Simulation summary

## Ca4CoNi3Ga8 [Cm]
SevenNet-l3i5 (machine-learned potential) results
conventional cell volume: 584.7 Å³
number of formula units Z: 2

## B2 osmium monosilicide
DFT-PBE results
volume of the conventional unit cell: 25.88 Å³
number of atoms in the cell: 2

## Si2HCl5 [P2_1/c, #14]
HSE06+D3 results
cell volume V: 914.7 Å³
number of atoms in the cell: 32

## Cr3Mo3Ge2 [R32]
DFT-r2SCAN results
cell volume (hexagonal axes, Z = 3): 323.6 Å³